Computed values

cerium iron phosphide CeFe2P2 [I4/mmm, no. 139] by DFT-PBEsol -> unit cell volume 141.7 Å³, number of formula units Z 2
Ni2La3B2N3 [I4/mmm, no. 139] by DFT-PBE -> unit cell volume 283.8 Å³, number of atoms in the cell 20
AlGaNP [Pmm2, no. 25] by AM05 -> volume of the conventional unit cell (Z = 1) 60.28 Å³
LuOI [P4/nmm] by r2SCAN+D3(BJ) -> conventional cell volume (Z = 2) 135.9 Å³
W3MoSe8 [Pmm2] by PBE+D3(BJ) -> unit-cell volume (12 atoms) 238.1 Å³
In2Sb2S3Se3 [R3m, no. 160] by PET-OMAD-S+D3(BJ) (machine-learned potential) -> unit cell volume (hexagonal axes) 684.9 Å³, number of formula units Z 3
cesium hafnium selenide Cs2HfSe3 [Cmcm, no. 63] by r2SCAN+rVV10 -> cell volume V (Z = 4) 873.8 Å³
cadmium nickel selenide CdNiSe2 [R3m, no. 160] by DFT-PBE -> cell volume V (hexagonal axes) 288.1 Å³, number of formula units Z 3, volume per atom 24.01 Å³
scandium cadmium tin oxide Sc2Cd3SnO8 [Cm, no. 8] by DFT-PBEsol -> volume of the unit cell (Z = 2) 387.3 Å³
Sc3C2Cl [C2/m, no. 12] by r2SCAN+rVV10 -> cell volume 347.0 Å³, number of formula units Z 4
hcp indium by DFT-r2SCAN -> unit cell volume (2 atoms) 53.08 Å³
barium bismuth iodide Ba2BiI [P4/mmm, no. 123] by PET-OMat-S (machine-learned potential) -> unit cell volume (Z = 1) 185.9 Å³, volume per atom 46.47 Å³
TaWSn2S8 [Pmm2] by DFT (LDA) -> volume of the unit cell 240.7 Å³, number of formula units Z 1
KGaPo2 [I4/mcm] by DFT-HSE06 -> unit cell volume 563.6 Å³, number of formula units Z 4, volume per atom 35.23 Å³
Ta-Ru-Pt compound Ta2RuPt [I4/mmm, no. 139] by r2SCAN+D3(BJ)-ATM+SOC -> volume of the conventional unit cell 126.5 Å³, number of formula units Z 2
yttrium tin silicide Y4Sn3Si5 [C2, no. 5] by SevenNet-l3i5 (machine-learned potential) (remark: doubtful: it relaxed to a cell whose proportions differ from the given one's by over 8%) -> unit cell volume (24 atoms) 550.6 Å³, volume per atom 22.94 Å³